First-principles data

TaOCl2Br (C2/m); rVV10; unit-cell volume: 480.2 Å³; number of formula units Z: 4